Computed values

Task: estimate the DFT-r2SCAN result for Y₃AsS₂ (Immm, orthorhombic).
Answer: real part of the relative permittivity at 633 nm -1.5 and ε2 at 633 nm 1.1

Task: estimate the DFT-r2SCAN result for Ba2Au3Si (Pmm2).
Answer: Im ε_inter at ħω = 0.5 eV 37, Im ε_inter at ħω = 0.75 eV 21, Im ε_inter at ħω = 1 eV 17, Im ε_inter at ħω = 1.25 eV 17, Im ε_inter at ħω = 1.5 eV 17 and Im ε_inter at ħω = 2 eV 15

Task: estimate the DFT-PBEsol result for ScY₃Ag₂ (P4/mmm, tetragonal).
Answer: ΔHf -0.20 eV atom⁻¹

Q: What does HSEsol give for IrNiCuAl (F4̄3m, cubic) (at the lattice parameters of IrPtCuAl)?
A: The computed E_gap is 0.00 eV.

Task: estimate the DFT-r2SCAN result for Li₂UGeSe₄ (P2/m, monoclinic).
Answer: magnitude of ms(U) with SOC 1.88 μB

Task: estimate the DFT-HSE06 result for Ta on Mo's site next to a vacancy of Mo in 2H-MoS2 (P63/mmc).
Answer: trap level Et − Ev (0/-1) 0.15 eV and trap depth Ec − Et (0/-1) 1.29 eV

Q: What does r2SCAN+rVV10 give for BaPbSn₂Te₄ (P2/m, monoclinic)?
A: The average QTAIM charge of Ba is 1.35 e, the average QTAIM charge of Pb is 0.73 e, the average QTAIM charge of Sn is 0.75 e and the average QTAIM charge of Te is -0.90 e.

Q: What does DFT-r2SCAN give for Mg₃NF₃ (Pm3̄m, cubic)?
A: The EFG asymmetry parameter η at the F site is 0.00.

Task: estimate the DFT-r2SCAN result for GeSi2 (Imma) (-0.5% uniaxial strain along [010]).
Answer: wavenumber of the lowest-lying optical phonon at the Brillouin zone centre (negative if imaginary) 109.7 cm-1, average κL at 300 K 59.41 W/(m·K) and average κL at 300 K (isotopically pure) 67.11 W/(m·K)

Task: estimate the r2SCAN+rVV10 result for Y₂Ti₂O₅Te₂ (I4/mmm, tetragonal).
Answer: E_exf 22.5 meV/Å^2, per-atom exfoliation energy 30 meV atom⁻¹, monolayer DOS at EF 0.25 per eV per atom, band overlap energy of an isolated layer 0.11 eV and single-layer work function Φ 5.69 eV

Task: estimate the DFT (LDA) result for hcp Ba (0001) (P6₃/mmc, hexagonal) (d_slab = 3.6 Å).
Answer: WF 2.50 eV
Experiment gives Ba (Im-3m) a work function of 2.49 eV (average of many determinations).

Task: estimate the r2SCAN+rVV10 result for SrPd₂As₂ (I4/mmm, tetragonal).
Answer: rigidity modulus 40 GPa and Young's modulus 104 GPa

Task: estimate the r2SCAN+rVV10 result for Li2LaPuSe4 (P2/m).
Answer: hole effective mass along the b axis 7.5 mₑ and hole eff. mass (3° from [101]) 14 mₑ

Task: estimate the DFT-r2SCAN result for La₄Ge₂Bi (I4̄2d, tetragonal).
Answer: mean Bader basin volume V_Bader of La 25.7 Å³, mean Bader basin volume V_Bader of Ge 36.8 Å³ and mean Bader basin volume V_Bader of Bi 43.2 Å³

Task: estimate the DFT-r2SCAN result for SrAg2AuIn (Imm2).
Answer: ΔHf -0.40 eV atom⁻¹

Task: estimate the PET-OMat-S (machine-learned potential) result for HfV₈MoW₂ (P3m1, trigonal).
Answer: ΔHf -0.03 eV atom⁻¹

Task: estimate the DFT-r2SCAN result for the (010) surface of SiO2 (P-1) (ending in O over Si).
Answer: Δz of surface O (positive away from the slab center) 0.06 angstrom

Q: What does r2SCAN+rVV10 give for BiWSbO₆ (C2, monoclinic)?
A: The net magnetic moment μ is 0.00 μB per atom.

Q: What does DFT-r2SCAN give for Hf₄PtAl (I422, tetragonal)?
A: The ΔHf is -0.55 eV atom⁻¹.

Task: estimate the DFT-r2SCAN result for Ba₆PdPtAu₂ (R3, rhombohedral).
Answer: density of states at the Fermi level 0.47 per eV per atom

Task: estimate the DFT-r2SCAN result for BaGe₇N₁₀ (Pc, monoclinic).
Answer: energy separation between the two highest valence bands 0.00 eV

Task: estimate the r2SCAN+rVV10 with HSE06 band edges result for La₂SiO₅(100) with a Ca₂Ta₂O₇(100) overlayer.
Answer: valence band offset of Ca₂Ta₂O₇ with respect to La₂SiO₅ 0.62 eV and conduction band offset of Ca₂Ta₂O₇ with respect to La₂SiO₅ -1.91 eV

Task: estimate the r2SCAN with HSE06 band edges result for Al on the Ge site (Al_Ge) in CdGeN₂ (Pna2₁, orthorhombic) (atomic chemical potentials pinned by the products of host decomposition) (remark: further charges may be stable).
Answer: formation energy with the Fermi level at midgap 1.78 eV

Q: What does DFT-r2SCAN give for Sc₈C₄N (R3̄m, rhombohedral)?
A: The volumetric mass density is 3.40 g/cm3, the E_hull (compound itself excluded from the hull) is 36 meV atom⁻¹, the atomization energy per atom is 5.99 eV atom⁻¹ and the electronic DOS g(EF) is 0.21 per eV per atom.